Simulation summary

| Formula | Symmetry | System | Theory | Result |
|---|---|---|---|---|
| Sr2GaSbO6 | R-3 | temperature: 300 | Boltzmann equation in the hybrid HSE06 | direction-averaged lattice thermal conductivity κ_lat at 300 K from the HSE06 phonon BTE 2.62 W m-1 K-1; lowest principal lattice thermal conductivity κ_lat at T = 300 K with the HSE06 hybrid functional 2.49 W m-1 K-1; lattice thermal conductivity anisotropy κ_max/κ_min at 300 K (HSE06) 1.15; mean relative phonon linewidth at 300 K (HSE06) 4.0 %; coherence fraction κC/κL at 300 K (HSE06, BTE) 20.27 % |
| ZnBe5O6 | P31m, trigonal | temperature: 300 | Boltzmann equation in the hybrid HSE06 | direction-averaged lattice thermal conductivity κ_lat at 300 K from the HSE06 phonon BTE 44.04 W m-1 K-1; lowest directional lattice thermal conductivity at 300 K from the Boltzmann transport equation with HSE06 42.56 W m-1 K-1; κL anisotropy (max/min) at 300 K from the HSE06 phonon BTE 1.10; mean frequency-normalised phonon linewidth at 300 K from HSE06 Boltzmann transport 0.49 %; coherence fraction κC/κL at 300 K (HSE06, BTE) 1.43 % |